Simulation summary

tetragonal SrMn₂Si₂ (strontium manganese silicide) (space group I4/mmm); r2SCAN meta-GGA; field gradient Vzz (Sr) -0.71 ×10²¹ V/m²; field gradient's asymmetry (Sr) 0.00; quadrupole coupling size (Sr) 5.22 MHz; highest NQR line (Sr) 0.870 MHz; field gradient Vzz (Mn) 1.02 ×10²¹ V/m²; field gradient's asymmetry (Mn) 0.00